Computed values

MS0 predicts that WNb2Al (P4/mmm) has a cell volume of 66.77 Å³, a number of atoms in the cell of 4 and a volume per atom of 16.69 Å³.

r²SCAN+rVV10 gives Sr3GaBi (C2/m) a cell volume (Z = 4) of 740.4 Å³.

DFT-PBE gives Tl2CrMnCl6 (P4/mmm) a cell volume (Z = 1) of 252.7 Å³.

DFT-PBE predicts that BaTeO3 (P213) has a cell volume (20 atoms) of 420.6 Å³.

r²SCAN+rVV10 gives NbMoSe4 (Cmm2) a cell volume (12 atoms) of 258.7 Å³ and a volume per atom of 21.55 Å³.

DFT (r2SCAN) predicts that Sc2B2O (P63/mmc) has a cell volume (Z = 2) of 104.0 Å³ and a volume per atom of 10.40 Å³.

r²SCAN+rVV10 predicts that Sn3GeSe4 (Pm) has a cell volume (8 atoms) of 211.1 Å³ and a volume per atom of 26.39 Å³.

DFT-PBEsol predicts that Hf2OBr5 (I4/mmm) has a cell volume of 499.0 Å³ and a number of atoms in the cell of 16.

r²SCAN+D3(BJ) gives L12 Ag3Mg (Pm-3m) a cell volume (Z = 1) of 68.17 Å³ and a volume per atom of 17.04 Å³.

DFT (r2SCAN) gives IrPt2 (Immm) a cell volume (Z = 2) of 89.50 Å³.

SevenNet-l3i5 (machine-learned potential) predicts that Ag3Mn3VS8 (R-3m) has a cell volume (hexagonal axes, 45 atoms) of 843.9 Å³ and a volume per atom of 18.75 Å³.

PET-OMat-S (machine-learned potential) predicts that Ba3N (P63/mcm) has a cell volume of 365.5 Å³ and a number of formula units Z of 2.

DFT-PBEsol predicts that Co5Cu4 (I4/mmm) has a cell volume of 194.7 Å³, a number of formula units Z of 2 and a volume per atom of 10.82 Å³.

DFT (r2SCAN) gives GeBi2SeTe3 (Imm2) a cell volume (14 atoms) of 468.1 Å³.

DFT-PBEsol gives W3Re (Pm-3n) a cell volume of 124.8 Å³ and a number of formula units Z of 2.

SevenNet-0+D3(BJ) (machine-learned potential) predicts that NbCoPb (F-43m) has a cell volume (Z = 4) of 215.0 Å³.